Calculated properties

| Crystal | Symmetry | Theory | Result |
|---|---|---|---|
| TaNb3C2P2 | P3m1 | r²SCAN+SOC | unit-cell volume (8 atoms) 108.9 Å³ |
| HfV₂W₂Zr | Pmma | PBEsol | unit-cell volume 202.6 Å³; number of atoms in the cell 12; volume per atom 16.88 Å³ |